Crystal & Space group & Theory & Result \\
\hline
LiAlH4 & C2221 & r²SCAN & unit-cell volume 327.8 Å³; number of atoms in the cell 24 \\
cubic Pt$_{7}$Sb & Fm$\bar{3}$m, cubic & GFN1-xTB (tight binding) & volume of the unit cell (Z = 4) 506.7 Å³ \\
rhombohedral ScAl$_{3}$O$_{6}$ & R3, rhombohedral & MACE-MPA-0 (machine-learned potential) & volume of the unit cell (hexagonal axes) 283.3 Å³; number of formula units Z 3; volume per atom 9.445 Å³ \\
hexagonal RbB$_{4}$CN$_{3}$ & P6$_{3}$/mmc, hexagonal & r²SCAN & unit cell volume 255.8 Å³; number of formula units Z 2 \\
tetragonal KNaLi$_{2}$Se$_{2}$ & P4mm, tetragonal & r²SCAN & conventional cell volume (6 atoms) 134.3 Å³; volume per atom 22.38 Å³ \\
AlHAsO4(OH) & Cc & r2SCAN+rVV10 & unit cell volume (36 atoms) 341.3 Å³; volume per atom 9.480 Å³ \\
tetragonal Si$_{2}$GeC & P$\bar{4}$m2, tetragonal & GFN1-xTB (tight binding) & cell volume 65.24 Å³; number of atoms in the cell 4; volume per atom 16.31 Å³ \\
monoclinic Ba$_{3}$MgAg$_{3}$ & C2/m, monoclinic & r²SCAN & cell volume (Z = 4) 963.5 Å³ \\
Li6Mg3CrSi2O12 & P1 & r2SCAN+U & unit cell volume 502.1 Å³; number of formula units Z 2 \\
trigonal Mn$_{2}$HfS$_{6}$ & P$\bar{3}$m1, trigonal & r2SCAN+rVV10 & volume of the conventional unit cell (Z = 1) 176.5 Å³ \\
trigonal Ag$_{3}$O & P$\bar{3}$1m, trigonal & r²SCAN & unit cell volume 122.1 Å³; number of atoms in the cell 8 \\
orthorhombic AuBO$_{2}$ & Fmmm, orthorhombic & r²SCAN & unit cell volume 446.5 Å³; number of formula units Z 8 \\
tetragonal ZnZrNi$_{2}$ & P4/mmm, tetragonal & GGA-PBEsol & unit cell volume 54.95 Å³; number of atoms in the cell 4 \\
2H-WS2 & P63/mmc & optB88-vdW & volume of the unit cell (Z = 2) 110.7 Å³ \\
monoclinic K$_{2}$As$_{4}$S$_{7}$ & C2/c, monoclinic & PET-OMAD-S (machine-learned potential) & volume of the conventional unit cell (Z = 4) 1268 Å³; volume per atom 24.39 Å³ \\
tetragonal BaC2 & I4/mmm & GGA-PBE & unit cell volume (6 atoms) 141.2 Å³ \\
orthorhombic BeGa$_{4}$P$_{4}$Se & Pmn2$_{1}$, orthorhombic & r²SCAN & cell volume (20 atoms) 394.0 Å³ \\
AlB2-type TaB2 & P6/mmm & rSCAN & unit cell volume (3 atoms) 27.39 Å³ \\
trigonal Si$_{2}$O(BO$_{3}$)$_{2}$ & P321, trigonal & r²SCAN & cell volume (11 atoms) 144.3 Å³; volume per atom 13.12 Å³ \\
khatyrkite (copper dialuminide) & - & AM05 & unit cell volume (12 atoms) 173.0 Å³; volume per atom 14.42 Å³ \\
cubic K$_{2}$S (dipotassium sulfide) & Fm$\bar{3}$m, cubic & PET-OMAD-S (machine-learned potential) & unit-cell volume 394.6 Å³; number of formula units Z 4 \\
monoclinic BaSr$_{2}$Ca$_{2}$O$_{5}$ & C2/m, monoclinic & r²SCAN & unit cell volume (20 atoms) 332.1 Å³ \\
rhombohedral TaNbV$_{3}$Al & R3m, rhombohedral & LDA & cell volume (hexagonal axes, Z = 3) 261.1 Å³ \\
InGaAl2Sb4 & No. 6 & PET-OMat-S (machine-learned potential) & conventional cell volume 253.5 Å³; number of atoms in the cell 8; volume per atom 31.69 Å³ \\
monoclinic BaLu$_{2}$F$_{8}$ & C2/c, monoclinic & PBE0 & volume of the conventional unit cell (Z = 4) 668.4 Å³ \\
monoclinic indium monoselenide & C2/m, monoclinic & PBE+D3(BJ) & unit-cell volume 205.9 Å³; number of atoms in the cell 8 \\
monoclinic LaGdMgHfO$_{6}$ & P2$_{1}$, monoclinic & r²SCAN & unit cell volume 255.2 Å³; number of atoms in the cell 20 \\
Ba3MoO6 & R-3 & PET-OMat-S (machine-learned potential) & volume of the conventional unit cell (hexagonal axes, Z = 6) 1142 Å³; volume per atom 19.03 Å³ \\
tetragonal Rb$_{2}$CuBiCl$_{6}$ & P4/mmm, tetragonal & GGA-PBE & cell volume 304.7 Å³; number of atoms in the cell 10 \\
tetragonal Pd$_{2}$AuCu$_{3}$ & P4/mmm, tetragonal & r²SCAN & unit cell volume 81.67 Å³; number of atoms in the cell 6 \\
tetragonal V$_{4}$CoIr$_{3}$ & I4/mmm, tetragonal & r²SCAN & volume of the unit cell 212.8 Å³; number of atoms in the cell 16 \\
orthorhombic Fe$_{2}$Co$_{3}$Ni$_{3}$ & Pmmm, orthorhombic & PET-OMat-S (machine-learned potential) & volume of the conventional unit cell 87.94 Å³; number of atoms in the cell 8; volume per atom 10.99 Å³ \\